DFT results

Within r2SCAN, TaNb12Ir3 (Pmmm) is found to have a plasma frequency of 3.27 eV, a rms Fermi velocity of 3.17 ×10⁵ m/s, a resistivity times mean free path of 16.0 ×10⁻¹⁶ Ω m², a lowest plasma frequency of 2.55 eV, a highest plasma frequency of 3.62 eV and a resistivity times mean free path along best axis of 13.3 ×10⁻¹⁶ Ω m². Within r2SCAN, Pd7Te3 (C2/m, #12) is found to have a mean Bader basin volume (Pd) of 16.8 Å³ and a mean Bader basin volume (Te) of 20.6 Å³. Within PBEsol, PdAu6Al (Fmmm, #69) is found to have a lattice constant a of 5.614 Å, a lattice constant b of 5.631 Å, a lattice constant c of 16.55 Å, a density of 16.70 g/cm³, a mean distance to the nearest neighbour of 2.797 Å and a mean distance from Al to its 12 nearest neighbours of 2.799 Å. Mn4ZnC2As (P-6m2, #187) was studied in r2SCAN, where its mean Bader basin volume (Mn) equals 9.5 Å³, its mean Bader basin volume (Zn) equals 16.2 Å³, its mean Bader basin volume (C) equals 9.9 Å³ and its mean Bader basin volume (As) equals 16.7 Å³. NiTi2O5 (Cmcm) was studied in r2SCAN+U, where its bulk modulus equals 185 GPa. Within HSE06+D3(BJ), InGaO3 (Cmc21, #36) (uniaxial strain ∥ [100]: -0.75%) is found to have a lowest optical phonon at the zone centre (negative if imaginary) of 71.98 cm⁻¹. Within r2SCAN, YMoB4 (Pbam, #55) is found to have a mean Bader charge (Y) of 1.77 e, a mean Bader charge (Mo) of 0.73 e and a mean Bader charge (B) of -0.62 e. Rb2CdOF2 (Immm) was studied in derived from G₀W₀@HSE06, where its widening of HSE06's gap by G0W0 equals 1.23 eV. Within r2SCAN and PBEsol+U, Ba2YbBiO6 (R-3, #148) is found to have a strongest infrared line of 550 cm-1, a strongest infrared line's intensity of 2189 km/mol, a total infrared intensity of 8227 km/mol and a highest polar longitudinal frequency of 634 cm-1. C18H14O2Se2 (P-1) (+1.5% biaxial strain in the (010) plane, other dimensions held) was studied in DD-r2SCANH (remark: doubtful: the k-mesh, or the interpolation on it, may be too coarse), where its calculated smallest direct gap equals 1.689 eV. BaAuAl2 (Cmcm, #63) was studied in r2SCAN, where its reflectance (450 nm) equals 43 %, its reflectance (550 nm) equals 45 %, its reflectance (633 nm) equals 48 % and its reflectance (650 nm) equals 48 %. Pd2CoSn (F-43m, #216) was studied in SevenNet-0 (machine-learned potential) (remark: without LO-TO splitting), where its highest zone-center phonon equals 168 cm⁻¹. Within r2SCAN, Mg2ZnIn (P4/mmm, #123) is found to have a mean interband ε2 from 800 to 2500 nm of 21. The (011) face of Hg8Bi (P-1, #2) was studied in r2SCAN+rVV10 (remark: perhaps lowered by a distortion), where its surface energy equals 0.51 J/m². Within r2SCAN+rVV10, ReI3 (P21/m) is found to have a mean Bader charge (Re) of 0.68 e and a mean Bader charge (I) of -0.23 e. hexagonal WS2(0001) covered by hexagonal CrSb(10-10) was studied in r2SCAN+rVV10 with HSE06 band edges (remark: this method failed a lab check: a barrier's change between two metals on one substrate), where its electron barrier equals 0.937 eV and its hole barrier equals 0.567 eV. A random solid solution of Al2.5In1.5C3 (R-3m, #166) was studied in r2SCAN, where its mean nearest neighbour distances (Al–C) equals 2.09 Å and its mean nearest neighbour distances (In–C) equals 2.27 Å. Within HSEsol, TiMoN (Imma) is found to have a calculated band gap of 0.00 eV. C16H15N3 (P-1, #2) was studied in HSE06, where its calculated band gap equals 3.03 eV. Within r2SCAN, Tl2Ag2US4 (C2/m, #12) (evaluated at temperature T = 300 K) is found to have a frequency below which heat is carried (50%) of 28 cm-1 and a frequency below which heat is carried (90%) of 181 cm-1. Within r2SCAN, Ag5Au12Al2 (Immm, #71) is found to have a reflectance (450 nm) of 53 %, a reflectance (550 nm) of 81 %, a reflectance (633 nm) of 88 % and a reflectance (650 nm) of 89 %. ScIrPtZn (F-43m, #216) was studied in r2SCAN, where its mean Bader charge (Sc) equals 1.65 e, its mean Bader charge (Ir) equals -1.08 e, its mean Bader charge (Pt) equals -1.08 e and its mean Bader charge (Zn) equals 0.51 e. K6H2I3Cl (C2/m, #12) was studied in r2SCAN+rVV10, where its formation energy equals -1.28 eV per atom. Sc2AsP (P63/mmc, #194) was studied in r2SCAN, where its volume equals 19.9 Å³ per atom.